DFT results

r2SCAN+rVV10 predicts that Ge2SiS6 in Fdd2 has a unit cell volume (Z = 8) of 1792 Å³ and a volume per atom of 24.89 Å³.

BEEF-vdW predicts that ScHf3O2S2 in P3m1 has a unit-cell volume of 115.0 Å³ and a number of atoms in the cell of 8.